Calculated properties

Al$_2$Zn$_3$SeS$_5$ (space group R3)
functional: r2SCAN
total (electronic + ionic) dielectric constant: 8.1

BiAgBaTe$_3$ (space group P2$_1$/m)
functional: r2SCAN and r2SCAN+rVV10
total (electronic + ionic) dielectric constant: 28.8

Mo2TeSe3 (space group P3m1)
functional: r2SCAN and r2SCAN+rVV10
total (electronic + ionic) dielectric constant: 14.4

Zr$_3$Li$_{14}$K$_2$O$_{14}$ (space group Immm)
functional: r2SCAN
total (electronic + ionic) dielectric constant: 12.0

CaBaTe$_2$ (space group R3m), on the lattice of BaSrTe2
functional: r2SCAN
total (electronic + ionic) dielectric constant: 13.4

TaAg$_3$Te$_2$Se$_2$ (space group Cmm2)
functional: r2SCAN and r2SCAN+rVV10
total (electronic + ionic) dielectric constant: 6.4

Zn$_4$BeSeTe$_4$ (space group Imm2)
functional: r2SCAN
total (electronic + ionic) dielectric constant: 10.3

Y$_2$SeH$_4$ (space group R-3m)
functional: r2SCAN
total (electronic + ionic) dielectric constant: 16.4